First-principles data

1. CsLiWO₄ (space group I4̄, no. 82): DFT-LDA unit cell volume (14 atoms) 266.4 Å³
2. Co₂Ni₅ (space group C2/c, no. 15): r2SCAN meta-GGA unit cell volume (28 atoms) 296.0 Å³, volume per atom 10.57 Å³